Computed values

r²SCAN predicts that La₂Cu₃Ga₄Ge (space group P4̄m2, tetragonal) has a Ge 4p PDOS at E_F (states/eV/Ge atom) of 0.17. r²SCAN gives TiTaVIr (space group F-43m) a Ti 3d PDOS at E_F (states/eV/Ti atom) of 0.59, a Ta 5d PDOS at E_F (states/eV/Ta atom) of 0.39, a V 3d PDOS at E_F (states/eV/V atom) of 0.93 and an Ir 5d PDOS at E_F (states/eV/Ir atom) of 0.15. r2SCAN+U gives AgCu2GeF8 (space group P-1) an Ag 4d PDOS at E_F (states/eV/Ag atom) of 0.086, a Cu 3d PDOS at E_F (states/eV/Cu atom) of 2.09, a Ge 4s PDOS at E_F (states/eV/Ge atom) of 0.016, a Ge 4p PDOS at E_F (states/eV/Ge atom) of 0.011 and a F 2p PDOS at E_F (states/eV/F atom) of 0.088. r²SCAN gives YNb₂Pd₉ (space group I4/mmm, tetragonal) an Y 4d PDOS at E_F (states/eV/Y atom) of 0.23, a Nb 4d PDOS at E_F (states/eV/Nb atom) of 0.73 and a Pd 4d PDOS at E_F (states/eV/Pd atom) of 0.13. r2SCAN+rVV10 predicts that Ag₃InCl₈ (space group C2/m, monoclinic) has an Ag 4d PDOS at E_F (states/eV/Ag atom) of 0.73, an In 5s PDOS at E_F (states/eV/In atom) of 0.001, an In 5p PDOS at E_F (states/eV/In atom) of 0.017 and a Cl 3p PDOS at E_F (states/eV/Cl atom) of 0.39. r²SCAN predicts that CrPd₅Pt₂ (space group Pbam, orthorhombic) has a Cr 3d PDOS at E_F (states/eV/Cr atom) of 1.42, a Pd 4d PDOS at E_F (states/eV/Pd atom) of 1.23 and a Pt 5d PDOS at E_F (states/eV/Pt atom) of 1.35. r²SCAN gives Zr₄PtGa₃ (space group Pmm2, orthorhombic) a Zr 4d PDOS at E_F (states/eV/Zr atom) of 0.88, a Pt 5d PDOS at E_F (states/eV/Pt atom) of 0.24, a Ga 4s PDOS at E_F (states/eV/Ga atom) of 0.011 and a Ga 4p PDOS at E_F (states/eV/Ga atom) of 0.20. r²SCAN gives LaNiCuIn5 (space group Imm2) a La 5d PDOS at E_F (states/eV/La atom) of 0.63, a La 4f PDOS at E_F (states/eV/La atom) of 0.13, a Ni 3d PDOS at E_F (states/eV/Ni atom) of 0.42, a Cu 3d PDOS at E_F (states/eV/Cu atom) of 0.089, an In 5s PDOS at E_F (states/eV/In atom) of 0.062 and an In 5p PDOS at E_F (states/eV/In atom) of 0.23. r²SCAN predicts that TaRh2Pt4 (space group C2/m) has a Ta 5d PDOS at E_F (states/eV/Ta atom) of 0.42, a Rh 4d PDOS at E_F (states/eV/Rh atom) of 1.07 and a Pt 5d PDOS at E_F (states/eV/Pt atom) of 0.81. r²SCAN gives Ti6Co5Cu (space group Immm) a Ti 3d PDOS at E_F (states/eV/Ti atom) of 0.82, a Co 3d PDOS at E_F (states/eV/Co atom) of 0.24 and a Cu 3d PDOS at E_F (states/eV/Cu atom) of 0.17. r²SCAN predicts that BaNiIrSi₂ (space group I4̄m2, tetragonal) has a Ba 5d PDOS at E_F (states/eV/Ba atom) of 0.35, a Ni 3d PDOS at E_F (states/eV/Ni atom) of 0.59, an Ir 5d PDOS at E_F (states/eV/Ir atom) of 0.47 and a Si 3p PDOS at E_F (states/eV/Si atom) of 0.36. r²SCAN predicts that Ti₃PS₃ (space group I4₁32, cubic) has a Ti 3d PDOS at E_F (states/eV/Ti atom) of 0.58, a P 3p PDOS at E_F (states/eV/P atom) of 0.027 and a S 3p PDOS at E_F (states/eV/S atom) of 0.081. r²SCAN gives ZrTi2Pd8 (space group C2/m) a Zr 4d PDOS at E_F (states/eV/Zr atom) of 0.79, a Ti 3d PDOS at E_F (states/eV/Ti atom) of 1.16 and a Pd 4d PDOS at E_F (states/eV/Pd atom) of 0.20. r²SCAN predicts that Y₅Au₄In (space group P4/mmm, tetragonal) has an Y 4d PDOS at E_F (states/eV/Y atom) of 0.72, an Au 5d PDOS at E_F (states/eV/Au atom) of 0.083, an In 5s PDOS at E_F (states/eV/In atom) of 0.049 and an In 5p PDOS at E_F (states/eV/In atom) of 0.34. r²SCAN predicts that Pt₃Al₂ (space group P3̄m1, trigonal) has a Pt 5d PDOS at E_F (states/eV/Pt atom) of 0.59 and an Al 3p PDOS at E_F (states/eV/Al atom) of 0.36. r²SCAN gives CaZnGa (space group P63/mmc) a Ca 3d PDOS at E_F (states/eV/Ca atom) of 0.43, a Zn 3d PDOS at E_F (states/eV/Zn atom) of 0.010, a Ga 4s PDOS at E_F (states/eV/Ga atom) of 0.019 and a Ga 4p PDOS at E_F (states/eV/Ga atom) of 0.52. r²SCAN gives LaCrB₄ (space group Pbam, orthorhombic) a La 5d PDOS at E_F (states/eV/La atom) of 0.12, a La 4f PDOS at E_F (states/eV/La atom) of 0.011, a Cr 3d PDOS at E_F (states/eV/Cr atom) of 0.11 and a B 2p PDOS at E_F (states/eV/B atom) of 0.013. r²SCAN gives MnNiAs (space group F4̄3m, cubic) a Mn 3d PDOS at E_F (states/eV/Mn atom) of 0.19, a Ni 3d PDOS at E_F (states/eV/Ni atom) of 0.29, an As 4s PDOS at E_F (states/eV/As atom) of 0.033 and an As 4p PDOS at E_F (states/eV/As atom) of 0.26. r²SCAN predicts that Gd5Rh3 (space group P63/mcm) has a Gd 5d PDOS at E_F (states/eV/Gd atom) of 0.64, a Gd 4f PDOS at E_F (states/eV/Gd atom) of 0.019 and a Rh 4d PDOS at E_F (states/eV/Rh atom) of 0.22. r²SCAN predicts that Sc4InGaC2 (space group P-6m2) has a Sc 3d PDOS at E_F (states/eV/Sc atom) of 0.32, an In 5s PDOS at E_F (states/eV/In atom) of 0.063, an In 5p PDOS at E_F (states/eV/In atom) of 0.92, a Ga 4s PDOS at E_F (states/eV/Ga atom) of 0.051, a Ga 4p PDOS at E_F (states/eV/Ga atom) of 0.40 and a C 2p PDOS at E_F (states/eV/C atom) of 0.036. r²SCAN gives Ni₂RhCu (space group I4/mmm, tetragonal) a Ni 3d PDOS at E_F (states/eV/Ni atom) of 0.98, a Rh 4d PDOS at E_F (states/eV/Rh atom) of 1.20 and a Cu 3d PDOS at E_F (states/eV/Cu atom) of 0.33. r2SCAN+U gives ordered K₀.₅Na₀.₅W₀.₇₅Mo₀.₂₅O₃ (space group Amm2, orthorhombic) a W 5d PDOS at E_F (states/eV/W atom) of 0.17, a Mo 4d PDOS at E_F (states/eV/Mo atom) of 0.34 and an O 2p PDOS at E_F (states/eV/O atom) of 0.025. r²SCAN predicts that Sc₂Co₅NiB₂ (space group P4/mbm, tetragonal) has a Sc 3d PDOS at E_F (states/eV/Sc atom) of 0.28, a Co 3d PDOS at E_F (states/eV/Co atom) of 0.46, a Ni 3d PDOS at E_F (states/eV/Ni atom) of 1.06 and a B 2p PDOS at E_F (states/eV/B atom) of 0.13. r²SCAN gives V₁₁Al (space group Immm, orthorhombic) a V 3d PDOS at E_F (states/eV/V atom) of 1.20 and an Al 3p PDOS at E_F (states/eV/Al atom) of 0.28.